Calculated properties

Mg₃Zn₃GeS₈ (space group No. 12) / SevenNet-0 (machine-learned potential) / formation energy: -0.83 eV/atom
Cu2CdGeSeS3 (space group Cm), (010) surface, ending in half a plane of CuS over CuS / r2SCAN / work function: 5.61 eV